According to LDA, triclinic In2IBr in P-1, #2 has a cell volume V of 289.5 Å³, a number of formula units Z of 2 and a volume per atom of 36.19 Å³.
According to r2SCAN, Fe6CoSi in R-3m has a cell volume V (hexagonal axes) of 275.3 Å³ and a number of atoms in the cell of 24.
According to PBE+D3(BJ), hexagonal molybdenum tungsten selenide MoWSe4 in P-6m2, #187 has a cell volume V of 118.8 Å³ and a number of formula units Z of 1.
At the MACE-MPA-0 (machine-learned potential) level, trigonal Cd2SSe in P3m1, #156 shows a cell volume V of 113.0 Å³ and a number of formula units Z of 1.
At the r2SCAN level, tetragonal scandium magnesium silicide Sc2MgSi2 in P4/mbm, #127 shows a cell volume V of 186.4 Å³ and a number of formula units Z of 2.
According to r2SCAN, monoclinic hafnium titanium germanide Hf2Ti3Ge4 in P2_1/c, #14 has a cell volume V of 301.9 Å³ and a number of atoms in the cell of 18.
According to LDA, monoclinic titanium selenide TiSe3 in P2_1/m, #11 has a cell volume V (8 atoms) of 160.6 Å³ and a volume per atom of 20.07 Å³.
According to PET-OMat-S (machine-learned potential), orthorhombic YSc2Pb4 intermetallic in Immm, #71 (remark: doubtful: it relaxed to a cell whose proportions differ from the given one's by over 8%) has a cell volume V of 395.7 Å³, a number of atoms in the cell of 14 and a volume per atom of 28.26 Å³.
At the PET-OMat-S (machine-learned potential) level, orthorhombic PtSn4 intermetallic in Ccce, #68 shows a cell volume V (Z = 4) of 496.9 Å³ and a volume per atom of 24.84 Å³.
At the PBEsol level, tetragonal molybdenum niobium nitride Mo3NbN4 in I4/mmm, #139 shows a cell volume V (Z = 2) of 160.6 Å³.
At the HSE06 level, orthorhombic rubidium radium niobium oxide RbRa2Nb3O10 in Cmc2_1, #36 shows a cell volume V (64 atoms) of 998.4 Å³.
At the HSE06 level, rhombohedral Ba4Hf3PoO12 in R-3, #148 shows a cell volume V (hexagonal axes) of 906.6 Å³ and a number of atoms in the cell of 60.
At the PET-OMat-S (machine-learned potential) level, rhombohedral CrNiCo4Al2 intermetallic in R-3m, #166 shows a cell volume V (hexagonal axes, Z = 3) of 273.5 Å³.
According to PBEsol, orthorhombic francium copper silver sulfide Fr2CuAgS4 in Amm2, #38 has a cell volume V of 586.2 Å³ and a number of atoms in the cell of 16.
According to Stillinger-Weber (force field), Cd4TeSSe2 in P3m1 has a cell volume V of 454.1 Å³ and a number of formula units Z of 2.
At the r²SCAN+rVV10 level, rhombohedral titanium niobium arsenide Ti3NbAs5 in R3m, #160 shows a cell volume V (hexagonal axes, 27 atoms) of 494.4 Å³.
At the LDA level, Co2Br3I in P-6m2 shows a cell volume V of 139.3 Å³, a number of atoms in the cell of 6 and a volume per atom of 23.21 Å³.
At the r2SCAN level, Ca2Bi2O5 in P-1 shows a cell volume V (54 atoms) of 896.4 Å³.
At the MACE-MPA-0 (machine-learned potential) level, trigonal cadmium tin chloride CdSnCl6 in P312, #149 shows a cell volume V of 209.3 Å³ and a number of formula units Z of 1.
At the PBEsol level, wurtzite AlP shows a cell volume V of 81.88 Å³ and a number of atoms in the cell of 4.
At the r2SCAN level, trigonal lead ruthenium oxide PbRu2O6 in P-31m, #162 shows a cell volume V (Z = 1) of 121.7 Å³.
According to r2SCAN, PtCu3 in R-3m has a cell volume V (hexagonal axes, Z = 3) of 152.8 Å³.
At the PBEsol level, B2 VRu shows a cell volume V (Z = 1) of 26.22 Å³ and a volume per atom of 13.11 Å³.
According to PET-MAD-S 1.6 (machine-learned potential), Ta3Nb5Pt2 in Amm2 has a cell volume V of 349.3 Å³ and a number of atoms in the cell of 20.